DFT results

cubic NaLa3S4 in Pm-3m
functional: r2SCAN+rVV10
mass density: 4.74 g/cm3
energy relative to competing phases: -13 meV atom⁻¹
cohesive energy: 5.58 eV atom⁻¹
density of states at the Fermi level: 0.27 per eV per atom

hexagonal MnS in P6_3/mmc
functional: DFT-r2SCAN
mass density: 4.25 g/cm3
observed: MnS (Fm-3m): density 4.05 g/cm³ (298 K)

delafossite LaCuO2
functional: DFT-r2SCAN
mass density: 5.38 g/cm3
energy relative to competing phases: 19 meV atom⁻¹

rhombohedral BiScO3 in R-3
functional: DFT-r2SCAN
mass density: 6.20 g/cm3
energy relative to competing phases: 68 meV atom⁻¹
cohesive energy: 5.47 eV atom⁻¹

orthorhombic BaLu2NiO5 in Immm
functional: DFT-r2SCAN
mass density: 8.81 g/cm3
energy relative to competing phases: 28 meV atom⁻¹
cohesive energy: 6.32 eV atom⁻¹

cubic GaCr4S8 in F-43m
functional: DFT-PBE
mass density: 3.80 g/cm3
energy relative to competing phases: 13 meV atom⁻¹
cohesive energy: 4.05 eV atom⁻¹
density of states at the Fermi level: 0.72 per eV per atom

monoclinic Cu2ThSe3 in C2/m
functional: r2SCAN+rVV10
mass density: 7.85 g/cm3
cohesive energy: 4.86 eV atom⁻¹

rhombohedral Sr3NbON3 in R3m
functional: r2SCAN+rVV10
mass density: 5.04 g/cm3
energy relative to competing phases: 148 meV atom⁻¹
cohesive energy: 5.35 eV atom⁻¹